Computed values

crystal  space group  case  theory  remark  formation energy with Fermi level in mid gap [eV]
TiSn2O4  P42/mbc  Ti_Sn defect, in the growth limit that most favours this defect  r2SCAN with HSE06 band edges  further charges may be stable  1.98
chalcopyrite ZnSiAs2  -  Al_Zn defect, in the growth limit that most favours this defect  r2SCAN with HSE06 band edges  further charges may be stable  0.54
Na4PbO4  P-1  N_O defect, 2i site, fractional coordinates 0.34, 0.35, 0.97, growth regime where this defect forms most readily  r2SCAN with HSE06 band edges  -  3.15
Li2CdSnS4  Pmn21  In on Cd's site, in the growth that favours it most  r2SCAN with HSE06 band edges  further charges may be stable  -0.18
Sr4BiI5  C2/m  Bi_I defect, Wyckoff position 2c at (0, 0, 0.5), growth conditions giving the defect its lowest formation energy  r2SCAN+rVV10 with HSE06 band edges  -  1.25
CuSi2P3  Cc  Cu_Si defect, under growth conditions most conducive to the defect, on the 4a site at (0.01, 0.25, 0.5)  r2SCAN with HSE06 band edges  further charges may be stable  1.36
BiO(IO3)  Pca21  H_i defect, assuming phase equilibrium with the bulk decomposition products  r2SCAN+rVV10 with HSE06 band edges  -  0.90
Ag2GaBO4  I-4  Ga_Ag defect, 2a site at x = 0, y = 0, z = 0, in equilibrium with the competing phases the host would decompose into  r2SCAN with HSE06 band edges  further charges may be stable  2.58
Pb2NbO2(SeO3)2Cl  P2_1, no. 4  Pb-site Nd, 2a site, fractional coordinates 0.31, 0.45, 0.52, growth limit where the defect forms most readily  r2SCAN with HSE06 band edges  further charges may be stable  0.15
La2Ti2SiO9  C2/m  Si_Ti defect, at (0, 0.24, 0), Wyckoff 4g, synthesis conditions most conducive to this defect  r2SCAN with HSE06 band edges  -  0.41
8H-ZnS  P63mc  Al on Zn's site, site 2b at 1/3 2/3 0.38, in the growth that favours it most  r2SCAN with HSE06 band edges  -  -0.32
V2O5  Cmcm  Cl on O's site, site 8f at 0 0.04 0.12, in equilibrium with the phases into which the crystal would decompose  r2SCAN+rVV10 with HSE06 band edges  -  1.41